DFT results

r2SCAN meta-GGA run on Ru2GeSi (Fm-3m) finished: weighted surface energy γ̄ (Wulff shape) = 1.46 J/m², area fraction of the dominant facet family in the Wulff shape = 93 %, flatness of the Wulff polyhedron = 1, elongation of the Wulff shape = 1, Wadell sphericity of the Wulff polyhedron = 0.92, E_f of a 5 nm nanoparticle = -0.252 eV atom⁻¹